Mg2Si in Pnma by r²SCAN → total spin moment 0.00 μB per formula unit
TlBeMnTe<sub>3</sub> in Cmcm by r2SCAN+rVV10 → total spin moment 4.00 μB per formula unit
Co<sub>2</sub>TiTa<sub>2</sub>Te<sub>4</sub> in P-3m1 by r2SCAN+rVV10 → total spin moment 0.00 μB per formula unit
Nd<sub>5</sub>GaSb<sub>3</sub> in P6<sub>3</sub>/mcm by r²SCAN (remark: 4f moments left out) → total spin moment 0.00 μB per formula unit
CsAgYCl<sub>6</sub> in C2 by r2SCAN+rVV10 → total spin moment 0.00 μB per formula unit
MnTi<sub>3</sub>O<sub>6</sub> in P1 by r2SCAN+U (remark: the magnetic order is undecided) → total spin moment 3.0 μB per formula unit
Ce<sub>3</sub>CI<sub>5</sub> in P-1 by r2SCAN+U → total spin moment 0.00 μB per formula unit
SnTaS<sub>2</sub> in P6<sub>3</sub>/mmc by PBEsol → total spin moment 0.00 μB per formula unit
LuNi<sub>2</sub>Si<sub>2</sub> in I4/mmm by r²SCAN → total spin moment 0.00 μB per formula unit
CaZnTi2O6 in R3 by r²SCAN → total spin moment 0.00 μB per formula unit
Ag<sub>2</sub>CuRu in I-4m2 by HSE12s (remark: another spin order may be lower) → total spin moment 2.25 μB per formula unit
PbMn<sub>2</sub>O<sub>6</sub> in P-31m by SOGGA (remark: not the ground state) → total spin moment 5.76 μB per formula unit
MnFeAl<sub>2</sub> in Cmcm by r²SCAN (remark: another spin order may be lower) → total spin moment 2.68 μB per formula unit
PbInNpCl6 in P-31c by r2SCAN+U → total spin moment 4.00 μB per formula unit
CoCO3 in R-3c by revPBE (remark: in its own antiferromagnetic order) → total spin moment 0.00 μB per formula unit
InAsO<sub>3</sub> in Pnma by r²SCAN → total spin moment 0.00 μB per formula unit
Heusler Ru2MnSi in Fm-3m by rVV10 (remark: in its own antiferromagnetic order) → total spin moment 0.00 μB per formula unit
Sr<sub>2</sub>RuBiO<sub>6</sub> in Fm-3m by r²SCAN (remark: not the ground state) → total spin moment 3.00 μB per formula unit
Tm<sub>2</sub>MgGe<sub>2</sub> in P4/mbm by r²SCAN (remark: 4f moments left out) → total spin moment 0.00 μB per formula unit
eulytite (Bi<sub>4</sub>Si<sub>3</sub>O<sub>12</sub>) by r2SCAN+rVV10 → total spin moment 0.00 μB per formula unit
AuIn<sub>5</sub>Te<sub>8</sub> in P-42m by r2SCAN+rVV10 → total spin moment 0.00 μB per formula unit
HfCr<sub>4</sub>C<sub>5</sub> in R-3m by r²SCAN (remark: another spin order may be lower) → total spin moment 7.02 μB per formula unit
Co<sub>2</sub>Ag<sub>3</sub>Cu in P3m1 by HSE12s (remark: another spin order may be lower) → total spin moment 3.85 μB per formula unit
AlOI in Pmmn by r2SCAN+D4 → total spin moment 0.00 μB per formula unit